{"formula": "GaCr(BO3)2", "sg": "R-3", "xc": "r2SCAN+U", "free path beyond which half of the heat is carried at 300 K by the Boltzmann equation in r2SCAN+U [nm]": 69.5, "share of the heat-carrying phonons' scattering that is by four-phonon collisions at 300 K by the Boltzmann equation in r2SCAN+U [%]": 2.8}
{"formula": "AlZn2AgTe4", "sg": "I-42m", "case": "manganese atom occupying a zinc lattice site (MnZn), at the defect's most favorable μ limit", "xc": "r2SCAN+rVV10 with HSE06 band edges", "formation energy with Fermi level at valence band top (charge -1) [eV]": 2.40}